We ran DFT-r2SCAN on Ga<sub>2</sub>Ni<sub>3</sub>V [P4/mmm, tetragonal] and found that its reflectance (450 nm) is 47 %, its reflectance (550 nm) is 49 %, its reflectance (633 nm) is 49 % and its reflectance (650 nm) is 50 %.